Simulation summary

Calculations on CuFeI4 (space group I-4, tetragonal) with MACE-MPA-0 (machine-learned potential) (remark: not the ground state) yield a lowest zone-centre optic mode frequency (negative when imaginary) of 29.97 cm⁻¹.

With r2SCAN, we obtain for B7NAs6 (space group R3, rhombohedral) a lowest zone-centre optic mode frequency (negative when imaginary) of 195.2 cm⁻¹, a one-third of the trace of the high-frequency dielectric tensor of 9.255, a static refractive index n(0) averaged over directions of 3.042 and a birefringence Δn (n_e − n_o) of 0.012.

With PBEsol, we obtain for ordered ScSb0.5As0.5 (space group R-3m, rhombohedral) a lowest zone-centre optic mode frequency (negative when imaginary) of 140.7 cm⁻¹.

Calculations on MgAu4CuAl2 (space group R-3m, rhombohedral) with PBEsol yield a lowest zone-centre optic mode frequency (negative when imaginary) of 42.15 cm⁻¹.

With PET-OMat-S+D3(BJ) (machine-learned potential), we obtain for ordered Al0.25Sc0.25In0.5N (space group C2/m, monoclinic) a lowest zone-centre optic mode frequency (negative when imaginary) of 127.2 cm⁻¹, an average lattice thermal conductivity at 300 K of 6.803 W m⁻¹ K⁻¹ and an isotropic average of the lattice thermal conductivity tensor at 300 K in the absence of isotopic disorder of 6.806 W m⁻¹ K⁻¹.

With SevenNet-l3i5 (machine-learned potential), we obtain for Zr5Ru4Co (space group P4/mmm, tetragonal) a lowest zone-centre optic mode frequency (negative when imaginary) of 31.04 cm⁻¹.

With AM05, we obtain for MoRh2Zn (space group P4/mmm, tetragonal) a lowest zone-centre optic mode frequency (negative when imaginary) of 141.9 cm⁻¹.

With r2SCAN, we obtain for In2Al2N3P (space group Cm, monoclinic) (uniaxial strain ε = +0.5% along [001]) a lowest zone-centre optic mode frequency (negative when imaginary) of 90.94 cm⁻¹.

Calculations on CaYCu2Ge2 (space group P-3m1, trigonal) with SG4 yield a lowest zone-centre optic mode frequency (negative when imaginary) of 42.61 cm⁻¹.

With r2SCAN, we obtain for Ti2CuPdAl2 (space group C2/m, monoclinic) (constrained to the Zr2CuPdAl2 lattice) a lowest zone-centre optic mode frequency (negative when imaginary) of 84.87 cm⁻¹.

With MACE-MPA-0 (machine-learned potential), we obtain for CsNa2Bi (space group Pmmn, orthorhombic) (uniaxial strain ε = -1% along [010]) a lowest zone-centre optic mode frequency (negative when imaginary) of 37.23 cm⁻¹.

With PBEsol, we obtain for Zr2Ti2CrN5 (space group I4mm, tetragonal) (remark: not the ground state) a lowest zone-centre optic mode frequency (negative when imaginary) of 120.3 cm⁻¹.

Calculations on Sc2AlN3 (space group I4/mmm, tetragonal) (uniaxial strain ε = +1.5% along [001]) with r2SCAN yield a lowest zone-centre optic mode frequency (negative when imaginary) of 73.85 cm⁻¹.

Calculations on Ag3GeS4 (space group I-42m, tetragonal) with PBEsol yield a lowest zone-centre optic mode frequency (negative when imaginary) of 39.38 cm⁻¹, a phonon resistivity ρ_ph perpendicular to c at T = 300 K of 132.3 micro-ohm cm, a phonon resistivity ρ_ph parallel to c at T = 300 K of 139.7 micro-ohm cm, an EPC constant λ of 0.772 and a mean free path of electrons at 300 K of 1.979 nm.

With PET-OMat-S (machine-learned potential), we obtain for WCo7 (space group Fm-3m) a lowest zone-centre optic mode frequency (negative when imaginary) of 92.12 cm⁻¹.

Calculations on YCuOS (space group R-3m, rhombohedral) with PBEsol yield a lowest zone-centre optic mode frequency (negative when imaginary) of 83.97 cm⁻¹.

Calculations on V2Zn5Pt (space group C222) with PBEsol yield a lowest zone-centre optic mode frequency (negative when imaginary) of 48.99 cm⁻¹.

With HSE06, we obtain for Sc4In2AsTe (space group Cmmm, orthorhombic) a lowest zone-centre optic mode frequency (negative when imaginary) of 63.42 cm⁻¹.

Calculations on Sn3S5Te (space group P31m) with r2SCAN+D3(BJ) yield a lowest zone-centre optic mode frequency (negative when imaginary) of 66.98 cm⁻¹.

Calculations on InGaAl4P6 (space group P3m1, trigonal) with PBEsol yield a lowest zone-centre optic mode frequency (negative when imaginary) of 43.82 cm⁻¹.

Calculations on HfNiCuSi2 (space group I-4m2, tetragonal) with HSE06 yield a lowest zone-centre optic mode frequency (negative when imaginary) of 135.3 cm⁻¹.

Calculations on Y3LuCo4 (space group Cm, monoclinic) (at 2.5 GPa) with PET-MAD-S 1.6 (machine-learned potential) yield a lowest zone-centre optic mode frequency (negative when imaginary) of 87.94 cm⁻¹.

Calculations on LaCu2BiO2Se2 (space group P4mm, tetragonal) with HSE06 yield a lowest zone-centre optic mode frequency (negative when imaginary) of 39.80 cm⁻¹.

With HSE06, we obtain for ZrTaSi (space group I4/mmm) a lowest zone-centre optic mode frequency (negative when imaginary) of 139.6 cm⁻¹.